ZnInNS [Pca21], carriers: electrons by HSE06 with spin-orbit coupling where it matters, at 300 K → n-type DOS effective mass md* at the HSE06 level 0.15 m_0